At the rev-vdW-DF2 level, MoTe4I (space group P-1) shows a volume of the conventional unit cell of 388.0 Å³ and a number of atoms in the cell of 12. At the LDA level, ordered HgSe0.5Te0.5 (space group R3m, rhombohedral) shows a volume of the conventional unit cell (hexagonal axes) of 367.1 Å³, a number of atoms in the cell of 12 and a volume per atom of 30.59 Å³. According to GGA-PBEsol, Tl2TeCl2Br4 (space group C2/m, monoclinic) has a volume of the conventional unit cell (Z = 2) of 553.4 Å³ and a volume per atom of 30.75 Å³. According to SCAN, BaSrZrNbO6 (space group F-43m) has a volume of the conventional unit cell of 564.3 Å³ and a number of formula units Z of 4. According to GGA-PBEsol, CdHgSeTe (space group Pmm2, orthorhombic) has a volume of the conventional unit cell of 125.2 Å³ and a number of formula units Z of 1. At the r2SCAN+U level, Sr2CoF6 (space group P2_1/c, monoclinic) shows a volume of the conventional unit cell (Z = 2) of 264.8 Å³ and a volume per atom of 14.71 Å³. According to GGA-PBEsol, Al4P2AsSb (space group I-4) has a volume of the conventional unit cell of 368.3 Å³ and a number of atoms in the cell of 16. At the GGA-PBEsol level, IrCoGe (space group P6_3/mmc, hexagonal) shows a volume of the conventional unit cell of 75.69 Å³, a number of formula units Z of 2 and a volume per atom of 12.61 Å³. According to MACE-MPA-0 (machine-learned potential), TiNbAl2 (space group Fm-3m) has a volume of the conventional unit cell (Z = 4) of 271.1 Å³. According to r2SCAN+rVV10, La5ScAs2S (space group Cm, monoclinic) has a volume of the conventional unit cell (Z = 2) of 515.7 Å³. According to r²SCAN, Y2Re4SiGeC2 (space group Amm2, orthorhombic) has a volume of the conventional unit cell of 316.2 Å³, a number of formula units Z of 2 and a volume per atom of 15.81 Å³. According to EAM (force field), FeNiCu2 (space group I-4m2, tetragonal) has a volume of the conventional unit cell (Z = 2) of 93.31 Å³. At the GGA-PBEsol level, TaCo2In (space group Fm-3m, cubic) shows a volume of the conventional unit cell of 224.5 Å³ and a number of atoms in the cell of 16. According to GGA-PBEsol, HfNb (space group Pm-3m, cubic) has a volume of the conventional unit cell of 38.32 Å³ and a number of atoms in the cell of 2. At the r²SCAN level, Pd2Ag2Ga (space group Fmmm, orthorhombic) shows a volume of the conventional unit cell of 312.4 Å³ and a number of formula units Z of 4. According to r²SCAN, La2Cu4Ga3Al (space group P-4m2) has a volume of the conventional unit cell (10 atoms) of 183.8 Å³. According to r²SCAN, Cu2CdSnO4 (space group P312) has a volume of the conventional unit cell of 332.2 Å³, a number of atoms in the cell of 24 and a volume per atom of 13.84 Å³. According to LAK, inverse perovskite Sc3AlC has a volume of the conventional unit cell (Z = 1) of 93.03 Å³. According to r2SCAN+D3(BJ)+SOC, distorted perovskite SrHfS3 has a volume of the conventional unit cell of 458.7 Å³ and a number of formula units Z of 4. According to PET-OMat-S (machine-learned potential), Gd3Ni3AlGa2 (space group Amm2, orthorhombic) has a volume of the conventional unit cell of 331.5 Å³, a number of formula units Z of 2 and a volume per atom of 18.42 Å³. According to GGA-PBEsol, FeAuNi (space group I4mm, tetragonal) has a volume of the conventional unit cell (Z = 2) of 78.19 Å³. According to r2SCAN+rVV10, cubic Ag2O has a volume of the conventional unit cell of 105.7 Å³ and a number of atoms in the cell of 6. At the r²SCAN level, Cd7Ge (space group P4/mmm, tetragonal) shows a volume of the conventional unit cell of 172.5 Å³ and a number of formula units Z of 1. According to PBE+D3(BJ), MoSeTe (space group R3m, rhombohedral) has a volume of the conventional unit cell (hexagonal axes, Z = 3) of 195.8 Å³.